Zr2CrIr2CuGa2 in P-4m2 by MACE-MPA-0 (machine-learned potential) -> unit cell volume 127.4 Å³, number of atoms in the cell 8
orthorhombic Ti2S in Pnnm by GGA-PBEsol -> unit cell volume 510.1 Å³, number of formula units Z 12, volume per atom 14.17 Å³
monoclinic Mo3TeSSe4 in Cm by GFN1-xTB (tight binding) (remark: doubtful: it relaxed to a cell whose proportions differ from the given one's by over 8%) -> unit cell volume 354.7 Å³, number of atoms in the cell 18
NiAs-type BaO by r²SCAN -> unit cell volume (4 atoms) 82.17 Å³, volume per atom 20.54 Å³
tetragonal AlTiRu in I4mm by PET-OMat-S (machine-learned potential) -> unit cell volume 89.24 Å³, number of atoms in the cell 6
monoclinic Sn5GeAs6 in Cm by MACE-MPA-0+D3(BJ) (machine-learned potential) -> unit cell volume (24 atoms) 650.0 Å³
cubic PbInLi2 in Fm-3m by PBE+D3 -> unit cell volume (Z = 4) 323.5 Å³
hexagonal SnNiCs2Cl6 in P-6m2 by r2SCAN+rVV10 -> unit cell volume (Z = 2) 576.8 Å³
orthorhombic SnCsI3 in Pnma by r²SCAN -> unit cell volume (20 atoms) 945.6 Å³
cubic BaFeO3 in Pm-3m by r2SCAN+U -> unit cell volume 62.15 Å³, number of atoms in the cell 5
trigonal W5Mo4 in P-3m1 by AM05 -> unit cell volume (Z = 1) 139.2 Å³
SbGaSe2Te in R3m by PBE+D3(BJ) -> unit cell volume (hexagonal axes) 375.1 Å³, number of formula units Z 3